First-principles data

MgBe2Se3 (space group Cc) by r²SCAN (remark: signs depend on the cell's orientation) => Pockels coefficient (r13) 0.08 pm/V, Pockels coefficient (r31) -0.07 pm/V, Pockels coefficient (r23) 0.05 pm/V, Pockels coefficient (r53) 0.03 pm/V
orthorhombic SrBaSiO4 (space group P212121) by r²SCAN (remark: signs depend on the cell's orientation) => Pockels coefficient (r63) 0.43 pm/V, Pockels coefficient (r52) 0.21 pm/V, Pockels coefficient (r41) 0.09 pm/V
Au3P11 (space group Cm) by r²SCAN (remark: signs depend on the cell's orientation) => Pockels coefficient (r53) 0.13 pm/V, Pockels coefficient (r21) 0.08 pm/V, Pockels coefficient (r51) 0.07 pm/V, Pockels coefficient (r31) -0.05 pm/V
KLiSi2O5 (space group P21) by r²SCAN (remark: signs depend on the cell's orientation) => Pockels coefficient (r61) -0.42 pm/V, Pockels coefficient (r52) 0.41 pm/V, Pockels coefficient (r12) -0.36 pm/V, Pockels coefficient (r32) -0.33 pm/V, Pockels coefficient (r63) 0.33 pm/V
tetragonal In2SiTe (space group I-42d) by r²SCAN and r²SCAN+rVV10 (remark: signs depend on the cell's orientation) => Pockels coefficient (r63) 5.53 pm/V, Pockels coefficient (r41) 5.42 pm/V
orthorhombic Y2TeO6 (space group P212121) by r²SCAN (remark: signs depend on the cell's orientation) => Pockels coefficient (r63) 0.54 pm/V, Pockels coefficient (r52) 0.41 pm/V, Pockels coefficient (r41) 0.17 pm/V